First-principles data

Within rSCAN, tetragonal Al<sub>3</sub>Ti<sub>4</sub> (No. 139) is found to have a DOS within ~0.2 eV of E<sub>F</sub> of 0.995 states/eV per atom. orthorhombic Hg<sub>5</sub>Pt<sub>3</sub> (No. 65) (on the lattice of Pt3Ag5) was studied in r²SCAN-L (remark: doubtful), where its DOS within ~0.2 eV of E<sub>F</sub> equals 0.290 states/eV per atom. trigonal Mo<sub>2</sub>VHfN<sub>4</sub> (No. 156) (+0.5% biaxial strain in the (0001) plane) was studied in r²SCAN-L (remark: doubtful: the average over energy may be far from the value at the Fermi level itself, and can even change the other way), where its DOS within ~0.2 eV of E<sub>F</sub> equals 0.470 states/eV per atom. cubic ZnPdSc<sub>2</sub> (No. 225) was studied in WC, where its DOS within ~0.2 eV of E<sub>F</sub> equals 0.639 states/eV per atom and its mean Fermi velocity ⟨v<sub>F</sub>⟩ equals 4.533 10⁵ m/s. tetragonal Ag<sub>5</sub>Y<sub>2</sub>Si<sub>2</sub> (No. 123) was studied in vdW-DF3-opt1, where its DOS within ~0.2 eV of E<sub>F</sub> equals 0.512 states/eV per atom. ordered GeS0.25Se0.25Te0.5 (Fmm2, No. 42) was studied in DFT (PBEsol), where its DOS within ~0.2 eV of E<sub>F</sub> equals 0.028 states/eV per atom. orthorhombic CoRh<sub>5</sub> (No. 65) was studied in DFT (r2SCAN), where its DOS within ~0.2 eV of E<sub>F</sub> equals 1.077 states/eV per atom, its degree of spin polarisation around E<sub>F</sub> equals 4.84 % and its highest spin magnetic moment among all atomic sites equals 2.182 μ_B. tetragonal CoRu<sub>3</sub>WSi<sub>5</sub> (No. 99) (-2.4% biaxial strain in the (001) plane) was studied in r²SCAN+rVV10, where its DOS within ~0.2 eV of E<sub>F</sub> equals 0.434 states/eV per atom, its elastic strain energy equals 20.96 meV per atom and its half-trace of the in-plane stress tensor (compression negative) equals -12.10 GPa.